Compound	Symmetry	Case	Theory	Remark	Defect's acceptor level, above the valence-band top [eV]	Defect's deepest level, from the nearer band edge [eV]
half-Heusler TiCoSb	F-43m	Fe on Co's site	a hydrogen-like model (on r2SCAN's band mass)	a hydrogen-like estimate	0.03	0.03
ordered Mg$_{0.2}$Zn$_{0.8}$Te	P3m1, trigonal	antimony-on-tellurium substitution	r2SCAN+rVV10, against HSE06's band edges	-	0.72	0.72